First-principles data

crystal & space group & case & functional & bulk modulus B [GPa] \\
\hline
trigonal Pb₄Mg₂Se₅Te & P3̄m1 & - & DFT (r2SCAN) & 53 \\
orthorhombic Sr₂CuGeSi₂ & Fmmm & - & DFT (r2SCAN) & 64 \\
Co2P & Fm-3m & - & DFT (PBEsol) & 249 \\
tetragonal La₂CoPd₃Ge₄ & P4mm & - & DFT (r2SCAN) & 121 \\
Li2FeSiO4 & Pnma & - & r2SCAN+U & 88 \\
hexagonal Mo₄Co₃ & P6/mmm & - & HSE03 & 292 \\
titanite-type CaAlSiO₄F & - & - & DFT (r2SCAN) & 140 \\
tetragonal BaMgAsH & P4/nmm & - & DFT (PBEsol) & 38 \\
tetragonal Ca₂RuNiGe₂ & P4̄m2 & - & HISS & 68 \\
orthorhombic bismuth orthoborate & Pna2₁ & - & DFT (r2SCAN) & 36 \\
tetragonal Sc₃Cu₂ & P4/mmm & - & DFT (r2SCAN) & 82 \\
rhombohedral SrScZn₁₇ & R3m & - & DFT (r2SCAN) & 86 \\
orthorhombic SmRuC₂ & Cmcm & - & DFT (r2SCAN) & 177 \\
Ni12Ga3Si & P4/mmm & - & DFT (r2SCAN) & 211 \\
tetragonal LaMn₂GeSi & I4mm & - & DFT (r2SCAN) & 83 \\
monoclinic AgPO₄ & C2/c & - & DFT (r2SCAN) & 32 \\
monoclinic Ti₂NiAs & P2₁/m & - & DFT (r2SCAN) & 158 \\
Rb2AgLuF6 & I4/m & - & DFT (r2SCAN) & 45 \\
orthorhombic Ti₆NbZn₅ & Cmmm & - & DFT (r2SCAN) & 122 \\
monoclinic tristrontium uranate & P2₁/c & - & r2SCAN+U & 102 \\
Y4Au3In & P4/mmm & - & DFT (r2SCAN) & 84 \\
monoclinic K₂TlPaSe₄ & P2/m & - & r2SCAN+rVV10 & 30 \\
triclinic Nb₂MoO₈ & P1 & - & DFT (r2SCAN) & 140 \\
tetragonal Sc₄RuRh & I422 & under an applied pressure of 4 GPa & DFT (r2SCAN) & 114 \\